Computed values

Formula & Symmetry & Functional & Total magnetic moment per atom [μ_B/atom] \\
\hline
orthorhombic SrCa2BiN & Pmma & r2SCAN & 0.00 \\
tetragonal silicon(IV) sulfide & I-42d & r2SCAN+rVV10 & 0.00 \\
orthorhombic Ba2LaAlO5 & Fmmm & r2SCAN & 0.00 \\
tetragonal Ti2Ge2SbTe & P4/nmm & r2SCAN & 0.00 \\